Calculated properties

With r2SCAN, we obtain for trigonal RbHf7N8 (space group P-3m1) a formation energy from the elements of -1.75 eV per atom.

Calculations on a-Ge0.24Si0.26Te0.26Se0.24 with r2SCAN+rVV10 (remark: a learned potential made the glass) yield a density d of 4.28 g/cm^3.

Calculations on triclinic Ag3Cu3P2S8 (space group P1) with r2SCAN (remark: signs depend on the cell's orientation) yield a frequency-doubling coefficient d11 of 22.1 pm/V, a frequency-doubling coefficient d12 of -13.2 pm/V, a frequency-doubling coefficient d31 of 10.4 pm/V, a frequency-doubling coefficient d32 of -9.21 pm/V, a frequency-doubling coefficient d13 of -8.83 pm/V and a frequency-doubling coefficient d23 of 6.43 pm/V.

With HSE06, we obtain for cubic TiTaNbCo (space group F-43m) (lattice parameters set to TiTaMoCo values) a theoretical band-gap energy of 0.00 eV.